DFT results

Al4Ru5W (110) surface (P4/mmm), 8.4 Å thick film by r²SCAN -> mean nearest-neighbor separation 2.547 Å, z_max − z_min of the slab's atomic positions 6.568 Å, minimum nearest-neighbour distance 2.477 Å